According to r²SCAN+U+rVV10, CsTi2Cl7 (space group P2/c) has a distance between the nearest titanium and chlorine atoms of 2.28 Å and a distance between the nearest cesium and chlorine atoms of 3.57 Å.
According to r²SCAN, Sc3Al5O12 (space group Ia-3d) (at 300 K) has a force from third-order IFCs as % of that from second-order IFCs at classical thermal displacements of 13, a four-phonon scattering as a percentage of all scattering of heat-carrying phonons of 4 and a Wigner coherence term as a percentage of total κ_L of 32.
At the HSE level, LiBiZnO4 (space group Imma) shows a computed direct band gap of 1.96 eV, a computed electronic band gap E_g with SOC included of 1.99 eV and a computed minimum vertical band gap in the presence of SOC of 1.99 eV.
At the r²SCAN level, SrPtOsO6 (space group P312) shows a volume of 14.1 Å3/atom.
According to r²SCAN, LaMgB5O10 (space group P21/c) has a distance between the nearest boron and oxygen atoms of 1.35 Å, a distance between the nearest magnesium and oxygen atoms of 2.07 Å and a distance between the nearest lanthanum and oxygen atoms of 2.39 Å.
At the r²SCAN level, Sc6AlTe2 (space group P-62m) shows a Sc 3d partial density of states at the Fermi level per eV per Sc atom of 0.97, an Al 3p partial density of states at the Fermi level per eV per Al atom of 0.18, a Te 5s partial density of states at the Fermi level per eV per Te atom of 0.004 and a Te 5p partial density of states at the Fermi level per eV per Te atom of 0.039.
At the G0W0+BSE level, carbon diselenide (space group P4_2/mnm) shows a lowest direct exciton binding energy of 1.478 eV, a lowest bright exciton energy of 2.915 eV and a refractive index n at 589 nm with electron-hole interaction of 2.124.
At the r²SCAN+rVV10 level, PrYb3S6 (space group P2_1/m) (remark: 4f levels left out) shows a computed energy band gap of 0.00 eV.
At the GGA-PBEsol level, BaMo2F8 (0 1 0) (space group Immm) (8.3 Å film) (remark: not the ground state) shows a CBM depth below vacuum of 3.83 eV.
At the rev-vdW-DF2 level, iodine (space group I4/mmm) (at 4 GPa) shows an average DOS within approximately ±0.2 eV of the Fermi level of 0.478 states/eV per atom and a ⟨v_F⟩ of 12.60 10⁵ m/s.
At the PBE+U level, CoBr2 (space group P-3m1) (remark: from a calculation that gave no moduli) shows a single-crystal elastic constant C11 of 52.5 GPa, a single-crystal elastic constant C12 of 17.0 GPa, a single-crystal elastic constant C13 of 0.6 GPa, a single-crystal elastic constant C33 of 1.7 GPa, a single-crystal elastic constant C44 of 0.2 GPa and a single-crystal elastic constant C66 of 17.8 GPa.
According to DD-RSH-CAM, a vanadium-on-Bi substitution in matlockite-type bismuth chloride oxide (remark: further charges may be stable) has an E(+1/+2) - E_VBM of 0.62 eV, an E_CBM - E(+1/+2) of 3.44 eV, an E(0/+1) - E_VBM of 1.13 eV, an E_CBM - E(0/+1) of 2.93 eV and an E(-1/0) - E_VBM of 3.01 eV.
According to r²SCAN+DMFT at 600 K with J = 0.5 eV and a fixed double counting, paramagnetic, Mo2Fe3Si (space group P6_3/mmc) (j: 0.5, double counting: fixed, bands: r2scan, kelvin: 600) has a DMFT spectral gap in the paramagnetic state of 0.0 eV and a maximum single-axis long-lived local moment of the paramagnetic phase from DMFT of 0.60 Bohr magnetons.
At the BEEF-vdW level, MgCdZn2 (space group I4/mmm) (on the lattice of MgAuZn2) shows a computed energy band gap of 0.00 eV.
According to HSE06 + SOC, hole transport in In2Ga3As3S3 (space group Pmm2) has a maximum PF/τ at 600 K of 14 ×10¹⁰ W/(m K² s) and a maximum PF/τ at 900 K of 24 ×10¹⁰ W/(m K² s).
At the r²SCAN level, CuCdGaS3 (space group Cm) (remark: signs depend on the cell's orientation) shows a piezoelectric constant e31 of -0.01 C m⁻², a piezoelectric constant e32 of 0.06 C m⁻², a piezoelectric constant e33 of -0.04 C m⁻² and a piezoelectric constant e35 of -0.12 C m⁻².